{"formula": "Fe5SiGe2", "sg": "I4/mmm", "xc": "PBEsol", "remark": "another spin order may be lower", "magnetic moment [μB per formula unit]": 3.90}